First-principles data

Task: estimate the r²SCAN+rVV10 result for CaH₂O₂ (P3̄m1).
Answer: unit-cell volume (Z = 1) 52.50 Å³

Q: What does r²SCAN+U give for Rb5Cu5O8(O2)2 (C2/m)?
A: The unit-cell volume is 964.5 Å³ and the number of formula units Z is 2.

Q: What does rev-vdW-DF2 give for AsMnSe₃ (C2/m)?
A: The unit-cell volume is 449.2 Å³ and the number of formula units Z is 4.

Task: estimate the PBEsol result for ordered In₀.₇₅Al₀.₂₅As (P3m1).
Answer: unit-cell volume 214.1 Å³ and number of atoms in the cell 8

Task: estimate the r²SCAN result for Fe₂GaPt (F4̄3m).
Answer: unit-cell volume (16 atoms) 212.2 Å³

Q: What does CHGNet 0.3.0 (machine-learned potential) give for rocksalt TeZn (Fm3̄m)?
A: The unit-cell volume is 193.6 Å³ and the number of formula units Z is 4.

Task: estimate the r²SCAN+rVV10 result for CaCl₁₀Ra₄ (I4/m).
Answer: unit-cell volume (30 atoms) 981.0 Å³

Q: What does HSE06 give for C₃GePb₃Sn (R3m)?
A: The unit-cell volume (hexagonal axes, 24 atoms) is 513.3 Å³.

Task: estimate the PET-OMAD-S+D3(BJ) (machine-learned potential) result for Se₂TeZn₃ (P6₃mc).
Answer: unit-cell volume (Z = 2) 281.0 Å³

Task: estimate the PBE+D3(BJ) result for SSeTi (P3̄m1).
Answer: unit-cell volume 115.2 Å³ and number of atoms in the cell 6

Q: What does optB88-vdW give for Ag₃Au₂ (R3̄m)?
A: The unit-cell volume (hexagonal axes, Z = 3) is 268.5 Å³.

Task: estimate the PET-OMAD-S (machine-learned potential) result for AgAuSe₄ (P2/c).
Answer: unit-cell volume (Z = 2) 265.3 Å³ and volume per atom 22.11 Å³

Q: What does WC give for Mo₅Nb₂Ti (I4/mmm)?
A: The unit-cell volume is 255.2 Å³, the number of formula units Z is 2 and the volume per atom is 15.95 Å³.

Task: estimate the PBEsol result for Ca2BiNbO6 (P4/mmm).
Answer: unit-cell volume (Z = 1) 146.6 Å³ and volume per atom 14.66 Å³

Q: What does r²SCAN give for AsCaO₆Sb (P312)?
A: The unit-cell volume is 112.3 Å³ and the number of atoms in the cell is 9.

Task: estimate the PBEsol result for NaCl-type IK.
Answer: unit-cell volume (Z = 4) 343.7 Å³

Q: What does r²SCAN+U give for MnMoO₄ (Cmcm)?
A: The unit-cell volume (24 atoms) is 338.6 Å³.

Task: estimate the HSE12 result for Sr3GeO5 (P-43m).
Answer: unit-cell volume 148.1 Å³ and number of formula units Z 1

Task: estimate the AM05+SOC result for cubic ZrO2 (Fm-3m).
Answer: unit-cell volume (Z = 4) 130.1 Å³ and volume per atom 10.84 Å³

Q: What does SevenNet-l3i5 (machine-learned potential) give for B₂Co₃Gd (P6/mmm)?
A: The unit-cell volume is 66.20 Å³ and the number of formula units Z is 1.

Task: estimate the r²SCAN+U+rVV10 result for MoO₃Y (Pnma).
Answer: unit-cell volume (20 atoms) 245.2 Å³ and volume per atom 12.26 Å³

Q: What does r²SCAN give for Ca2LaCP (P4mm)?
A: The unit-cell volume is 128.1 Å³, the number of formula units Z is 1 and the volume per atom is 25.62 Å³.

Task: estimate the PET-OMAD-S (machine-learned potential) result for ZrPdAg (P63/mmc).
Answer: unit-cell volume (6 atoms) 105.4 Å³

Q: What does r²SCAN+rVV10 give for TlPt2S3 (P-3m1)?
A: The unit-cell volume (12 atoms) is 255.4 Å³ and the volume per atom is 21.28 Å³.

Task: estimate the MACE-MPA-0 (machine-learned potential) result for AgCuIn₂S₂Se₂ (P1).
Answer: unit-cell volume 202.4 Å³ and number of atoms in the cell 8

Q: What does BEEF-vdW give for ilmenite NiTiO3 (R-3)?
A: The unit-cell volume (hexagonal axes) is 312.0 Å³ and the number of atoms in the cell is 30.

Q: What does PBE give for Hf₂HgN₂ (P4mm)?
A: The unit-cell volume (Z = 1) is 96.49 Å³ and the volume per atom is 19.30 Å³.

Task: estimate the r²SCAN+rVV10 result for CuSrZn (P4/nmm).
Answer: unit-cell volume (Z = 2) 138.1 Å³ and volume per atom 23.01 Å³

Q: What does PET-OMat-S (machine-learned potential) give for Ag₂LiSb₂Yb (P3̄m1)?
A: The unit-cell volume (Z = 1) is 132.1 Å³ and the volume per atom is 22.01 Å³.

Task: estimate the r²SCAN result for RuSiTi₂ (P31m).
Answer: unit-cell volume 1003 Å³ and number of atoms in the cell 68

Task: estimate the LDA result for AgCl₃K (R3̄c).
Answer: unit-cell volume (hexagonal axes) 702.5 Å³ and number of atoms in the cell 30

Task: estimate the HSEsol result for Mo3W3Pt2 (C2).
Answer: unit-cell volume 243.3 Å³ and number of formula units Z 2